When K2CrI4 in I4/mmm is calculated with r2SCAN+U+rVV10, the ⟨q_Bader⟩(K) is 0.86 e, the ⟨q_Bader⟩(Cr) is 1.10 e and the ⟨q_Bader⟩(I) is -0.70 e.

We ran a learned potential, Reuss's bound at 300 K, on a structure that the potential relaxed and DFT didn't on CuGaTe4Zn2 in I-42m and found that its Reuss bulk modulus at 300 K from a machine-learning interatomic potential is 52.7 GPa.

When B5H3O11Sr2 in C2 is calculated with HSE06, the calculated energy gap is 7.38 eV.

When ordered GeMgS0.5Te1.5 in P4/mmm is calculated with r²SCAN, the calculated energy gap is 0.00 eV.